crystal; space group; case; method; result; observed
SrLa4Se5; I4/mmm; -; r2SCAN+rVV10; "energy above the convex hull 15 meV/atom; cohesive energy 5.52 eV per atom; Fermi-level density of states 0.52 per eV per atom; unrenormalized Sommerfeld coefficient γ0 12.3 mJ/(mol K²); mass per unit volume 6.07 g/cm3"; -
Dy3Pd2Ga9; Immm, no. 71; -; r²SCAN; "energy above the convex hull 0.0 meV/atom; Fermi-level density of states 0.17 per eV per atom; unrenormalized Sommerfeld coefficient γ0 5.7 mJ/(mol K²); mass per unit volume 8.83 g/cm3"; -
LiTiVSe4; Cm, no. 8; -; r²SCAN; "energy above the convex hull 8 meV/atom; cohesive energy 4.22 eV per atom; Fermi-level density of states 0.09 per eV per atom; unrenormalized Sommerfeld coefficient γ0 1.47 mJ/(mol K²); mass per unit volume 4.79 g/cm3"; -
Mg2Pt3Cu2; Cmmm; -; r²SCAN; "energy above the convex hull 105 meV/atom; cohesive energy 4.53 eV per atom; Fermi-level density of states 0.31 per eV per atom; unrenormalized Sommerfeld coefficient γ0 5.11 mJ/(mol K²); mass per unit volume 12.46 g/cm3; SOC-corrected formation energy -0.474 eV per atom"; -
MgScIrRh; F-43m, no. 216; -; PBEsol; "lowest zone-center optical phonon frequency (negative if imaginary) 147.0 cm-1; average linear CTE at 300 K 9.310 ppm/K; Grüneisen γ(300 K) 1.745; Cp at 300 K 94.44 J/(mol K); entropy (298.15 K) 123.36 J/(mol K)"; -
Ni2Si (dinickel silicide); P-62m, no. 189; -; r²SCAN; "energy above the convex hull 0.0 meV/atom; cohesive energy 5.18 eV per atom; Fermi-level density of states 0.30 per eV per atom; unrenormalized Sommerfeld coefficient γ0 2.13 mJ/(mol K²); mass per unit volume 7.51 g/cm3"; Ni2Si (Pnma): density 7.44 g/cm³
CaO3; Aea2, no. 41; -; r²SCAN; "phonon entropy Sph(50 K) 4.8 J/(mol K); phonon entropy Sph(100 K) 20.4 J/(mol K); phonon entropy Sph(200 K) 54.4 J/(mol K); phonon entropy Sph(298 K) 82.0 J/(mol K); phonon entropy Sph(600 K) 141.6 J/(mol K); phonon entropy Sph(1000 K) 189.6 J/(mol K)"; -
B2 CoHf; -; -; PBEsol+DMFT; Sommerfeld coefficient γ 8.814 mJ/(mol K²); -
Pd4Cu5As; C2/m; -; r²SCAN; "energy above the convex hull 51 meV/atom; cohesive energy 4.02 eV per atom; Fermi-level density of states 0.33 per eV per atom; unrenormalized Sommerfeld coefficient γ0 7.9 mJ/(mol K²); mass per unit volume 10.2 g/cm3"; -
TiTaCr2C4; R-3m, no. 166; with the lattice vectors of ZrTaCr2C4; PBEsol+DMFT; Sommerfeld coefficient γ 33.064 mJ/(mol K²); -
MgZn2BeO4; I-42m, no. 121; -; r²SCAN; "phonon entropy Sph(50 K) 6.4 J/(mol K); phonon entropy Sph(100 K) 28.0 J/(mol K); phonon entropy Sph(200 K) 80.8 J/(mol K); phonon entropy Sph(298 K) 130.4 J/(mol K); phonon entropy Sph(600 K) 245.6 J/(mol K); phonon entropy Sph(1000 K) 341.6 J/(mol K)"; -
Ca8Pt2Au; Cm, no. 8; -; r²SCAN; "energy above the convex hull 74 meV/atom; cohesive energy 3.44 eV per atom; Fermi-level density of states 0.68 per eV per atom; unrenormalized Sommerfeld coefficient γ0 17.5 mJ/(mol K²); mass per unit volume 4.48 g/cm3; SOC-corrected formation energy -0.565 eV per atom"; -